At the r2SCAN level, KCuP<sub>2</sub>S<sub>6</sub> [No. 140] shows a unit cell volume (Z = 4) of 980.8 Å³ and a volume per atom of 24.52 Å³.

According to r²SCAN+rVV10, Na<sub>2</sub>CdS<sub>2</sub> [No. 60] has a unit cell volume of 468.2 Å³ and a number of formula units Z of 4.

According to r2SCAN, NaInAs<sub>2</sub>O<sub>7</sub> [No. 5] has a unit cell volume (22 atoms) of 292.2 Å³.

At the r²SCAN+U level, KNiSnO<sub>4</sub> [No. 5] shows a unit cell volume (Z = 4) of 404.0 Å³.

According to PBEsol, WRu [No. 187] has a unit cell volume of 29.06 Å³ and a number of formula units Z of 1.

At the r²SCAN+U level, Ba<sub>2</sub>CoFeO<sub>6</sub> [No. 166] shows a unit cell volume (hexagonal axes, Z = 6) of 765.0 Å³.

At the r2SCAN level, AcBiO<sub>4</sub> [No. 88] shows a unit cell volume of 387.4 Å³ and a number of formula units Z of 4.

According to r²SCAN+rVV10, ThGeS<sub>4</sub> [No. 141] has a unit cell volume (Z = 4) of 614.9 Å³.

At the r2SCAN level, pentlandite Co<sub>9</sub>S<sub>8</sub> shows a unit cell volume (68 atoms) of 919.4 Å³.

According to r2SCAN, Ga<sub>2</sub>AlPSb<sub>2</sub> [No. 156] has a unit cell volume of 157.0 Å³ and a number of atoms in the cell of 6.

According to PBEsol, NaInS<sub>2</sub> [No. 160] has a unit cell volume (hexagonal axes) of 252.8 Å³ and a number of atoms in the cell of 12.

According to r2SCAN, B<sub>5</sub>N<sub>4</sub>P [No. 44] has a unit cell volume of 139.3 Å³ and a number of formula units Z of 2.

At the PBEsol level, Sr<sub>8</sub>Hf<sub>7</sub>VN<sub>16</sub> [No. 12] shows a unit cell volume of 874.2 Å³, a number of atoms in the cell of 64 and a volume per atom of 13.66 Å³.

According to r²SCAN+rVV10, AuTe2I [Pmma, No. 51] has a unit cell volume (Z = 2) of 247.8 Å³.

According to r2SCAN, Ba<sub>4</sub>Sr<sub>3</sub>MgGe<sub>4</sub> [No. 6] has a unit cell volume (Z = 1) of 413.9 Å³.

At the SevenNet-0 (machine-learned potential) level, HfNi<sub>2</sub>Si<sub>2</sub> [No. 139] shows a unit cell volume of 135.9 Å³, a number of atoms in the cell of 10 and a volume per atom of 13.59 Å³.

At the r2SCAN level, HfZr<sub>2</sub>In [No. 123] shows a unit cell volume (Z = 1) of 87.93 Å³.

At the LDA level, ordered ZnS<sub>0.5</sub>Se<sub>0.5</sub> [No. 122] shows a unit cell volume of 328.3 Å³ and a number of atoms in the cell of 16.

According to vdW-DF3-opt2, HgTe [No. 216] has a unit cell volume (8 atoms) of 284.6 Å³.

According to r²SCAN+U, Rb<sub>2</sub>MgCrF<sub>6</sub> [No. 139] has a unit cell volume of 283.4 Å³ and a number of atoms in the cell of 20.

At the r2SCAN level, ordered Mg<sub>0.5</sub>Cd<sub>0.5</sub>Ag [No. 225] shows a unit cell volume of 293.1 Å³, a number of atoms in the cell of 16 and a volume per atom of 18.32 Å³.

At the revTPSS level, MgTiN2 [R-3m] shows a unit cell volume (hexagonal axes) of 118.4 Å³ and a number of atoms in the cell of 12.

According to r2SCAN, K<sub>3</sub>Bi<sub>3</sub>Ti<sub>4</sub>V<sub>2</sub>O<sub>18</sub> [No. 6] has a unit cell volume of 393.3 Å³ and a number of formula units Z of 1.

According to PET-OMAD-S (machine-learned potential), ordered SrS<sub>0.25</sub>Se<sub>0.75</sub> [No. 65] has a unit cell volume of 462.9 Å³, a number of atoms in the cell of 16 and a volume per atom of 28.93 Å³.

According to MACE-MPA-0 (machine-learned potential), ZrRh<sub>5</sub> [No. 10] has a unit cell volume of 90.63 Å³ and a number of atoms in the cell of 6.

At the PBEsol level, ordered AlP<sub>0.5</sub>As<sub>0.5</sub> [No. 156] shows a unit cell volume of 173.3 Å³, a number of atoms in the cell of 8 and a volume per atom of 21.66 Å³.

According to RPBE, Sb [No. 221] has a unit cell volume of 30.84 Å³ and a number of atoms in the cell of 1.

According to PET-MAD-S 1.6 (machine-learned potential), ScZrIrAg [No. 216] has a unit cell volume of 294.6 Å³ and a number of formula units Z of 4.

According to PET-OMat-S (machine-learned potential), Ti<sub>5</sub>Pt<sub>4</sub>NiGe<sub>5</sub> [No. 160] has a unit cell volume (hexagonal axes, Z = 3) of 782.6 Å³ and a volume per atom of 17.39 Å³.

According to r2SCAN, KMg2FeAlSi3O12 [P1] has a unit cell volume of 242.2 Å³, a number of atoms in the cell of 20 and a volume per atom of 12.11 Å³.

At the PET-OMAD-S (machine-learned potential) level, Ti<sub>2</sub>Ag [No. 139] shows a unit cell volume (6 atoms) of 99.15 Å³ and a volume per atom of 16.53 Å³.

At the BEEF-vdW level, hcp Cu [No. 194] shows a unit cell volume of 24.64 Å³, a number of atoms in the cell of 2 and a volume per atom of 12.32 Å³.